Calculated properties

V6O13 (hexavanadium tridecaoxide) in No. 12
functional: vdW-DF-cx
net moment per formula unit: 3.89 μB